With DFT (r2SCAN), we obtain for SrLaMg2 (space group Fm-3m, #225) a distance to the convex hull of 51 meV per atom, an atomization energy per atom of 2.35 eV per atom, a N(EF) of 0.91 per eV per atom, an unenhanced Sommerfeld coefficient γ of 8.56 mJ/(mol K²) and a crystal density of 3.36 g/cm^3. With DFT (r2SCAN), we obtain for CaY2 (space group Cmcm, #63) a distance to the convex hull of 65 meV per atom, an atomization energy per atom of 3.38 eV per atom, a N(EF) of 0.68 per eV per atom, an unenhanced Sommerfeld coefficient γ of 4.83 mJ/(mol K²) and a crystal density of 3.35 g/cm^3.